Calculated properties

When Ti$_3$MnGa$_2$C$_2$ (P3m1) is calculated with DFT (r2SCAN), the volumetric mass density is 5.77 g cm⁻³.
When CaCu5-type LaCo$_5$ (P6/mmm) is calculated with revTPSS, the volumetric mass density is 8.62 g cm⁻³ and the total density of states (TDOS) at E$_F$ is 1.59 per eV per atom. In the lab, it shows a density of 7.983 g/cm³ (CaCu5 type, X-ray density).
When Rh5CuGa4 (P4/mmm) is calculated with DFT (PBEsol), the volumetric mass density is 10.65 g cm⁻³, the mean nearest-neighbor separation is 2.555 Å, the a is 2.997 Å, the lattice parameter c is 14.87 Å and the average distance from the Rh site to its first coordination shell is 2.681 Å.
We ran r2SCAN+U on Y$_2$AgNiO$_5$ (P2$_1$/c) and found that its volumetric mass density is 5.57 g cm⁻³ and its decomposition energy ΔE$_d$ (compound minus competing phases) is 69 meV atom⁻¹.
We ran DFT (r2SCAN) on CrAlB (Cmcm) and found that its volumetric mass density is 4.92 g cm⁻³, its decomposition energy ΔE$_d$ (compound minus competing phases) is 0 meV atom⁻¹, its cohesive energy E$_c$ is 4.74 eV atom⁻¹ and its total density of states (TDOS) at E$_F$ is 0.27 per eV per atom.
When amorphous (Al$_2$O$_3$)$_{0.316}$(HfO$_2$)$_{0.434}$(TiO$_2$)$_{0.25}$ is calculated with r2SCAN+rVV10 (remark: a learned potential made the glass), the specific mass is 5.70 g cm⁻³.
When SnIrTe (P2$_1$/c) is calculated with r2SCAN+rVV10, the volumetric mass density is 10.80 g cm⁻³, the decomposition energy ΔE$_d$ (compound minus competing phases) is 12 meV atom⁻¹ and the cohesive energy E$_c$ is 4.87 eV atom⁻¹.
We ran DFT (r2SCAN) on orthorhombic perovskite NdScO$_3$ and found that its volumetric mass density is 6.07 g cm⁻³ and its decomposition energy ΔE$_d$ (compound minus competing phases) is -47 meV atom⁻¹. Measurements on it find a density of 6.122 g/cm³ (perovskite, from unit-cell volume).
When La$_8$PtGe$_5$ (I-4) is calculated with DFT (r2SCAN), the volumetric mass density is 6.77 g cm⁻³, the decomposition energy ΔE$_d$ (compound minus competing phases) is 29 meV atom⁻¹, the cohesive energy E$_c$ is 5.01 eV atom⁻¹ and the total density of states (TDOS) at E$_F$ is 0.28 per eV per atom.
We ran DFT (r2SCAN) on CoIr$_3$ (I4/mmm) and found that its volumetric mass density is 19.46 g cm⁻³, its decomposition energy ΔE$_d$ (compound minus competing phases) is 3 meV atom⁻¹, its cohesive energy E$_c$ is 6.52 eV atom⁻¹ and its total density of states (TDOS) at E$_F$ is 0.73 per eV per atom.
When FeMoO4 (P-1, #2) is calculated with r2SCAN+U, the volumetric mass density is 5.46 g cm⁻³. As measured, FeMoO4 (β (MnMoO4 type, monoclinic), C2/m) has a density of 4.368 g/cm³ (X-ray density).
We ran DFT (PBEsol) on Mn3Co4Pt3 (P3m1) (remark: doubtful: the run may have ended in a false, metastable or unconverged electronic or spin state) and found that its volumetric mass density is 13.61 g cm⁻³, its mean nearest-neighbor separation is 2.470 Å, its a is 2.602 Å, its lattice parameter c is 20.50 Å and its average nearest-neighbor distance at the 12-coordinate Mn site is 2.524 Å.
We ran DFT (r2SCAN) on Nb$_2$FeIr$_5$ (Amm2) and found that its volumetric mass density is 17 g cm⁻³.
When Sc$_2$STe$_2$ (R-3m) is calculated with r2SCAN+rVV10, the volumetric mass density is 4.787 g cm⁻³, the mean nearest-neighbor separation is 2.786 Å, the a is 3.927 Å, the lattice parameter c is 29.39 Å and the average nearest-neighbor distance at the 6-coordinate Sc site is 2.791 Å.
We ran DFT (r2SCAN) on Fe$_6$Al$_5$Ge (P2/m) and found that its volumetric mass density is 5.85 g cm⁻³, its decomposition energy ΔE$_d$ (compound minus competing phases) is 68 meV atom⁻¹, its cohesive energy E$_c$ is 4.30 eV atom⁻¹ and its total density of states (TDOS) at E$_F$ is 0.41 per eV per atom.
We ran DFT (r2SCAN) on ordered Zr$_{0.5}$Ti$_{2.5}$Mn$_2$ (P4/mmm) and found that its volumetric mass density is 6.11 g cm⁻³.